Simulation summary

NbFe$_{9}$Al$_{2}$ in P4/mmm, tetragonal; r²SCAN; principal EFG component V$_{zz}$ at the Nb site: -4.04 ×10²¹ V/m²; Nb-site field-gradient asymmetry parameter: 0.00; Nb quadrupolar coupling constant C$_{Q}$ (absolute value): 31.3 MHz; highest NQR transition frequency for Nb: 5.21 MHz; principal EFG component V$_{zz}$ at the Al site: -0.11 ×10²¹ V/m²; Al-site field-gradient asymmetry parameter: 0.00
HfNiGe in F$\bar{4}$3m, cubic; r²SCAN; powder SHG coefficient: 122 pm/V; maximum second-order NLO coefficient d for co-polarized fundamental and SH waves: 167 pm/V; optical refractive index: 4.202; Miller coefficient: 0.026 pm/V
ferroelectric orthorhombic hafnia, Al-Mg pair (Al$_\text{Hf}$–Mg$_\text{Hf}$); r²SCAN (remark: the host may rearrange around Al_Hf–Mg_Hf(0); the host may rearrange around Al_Hf–Mg_Hf(-1)); (0/-) CTL above the VBM: 0.42 eV
LaY$_{2}$ZrN$_{4}$ in P2/m, monoclinic; r²SCAN; mean atoms-in-molecules (AIM) charge on La: 1.69 e; mean atoms-in-molecules (AIM) charge on Y: 1.90 e; mean atoms-in-molecules (AIM) charge on Zr: 2.17 e; mean atoms-in-molecules (AIM) charge on N: -1.91 e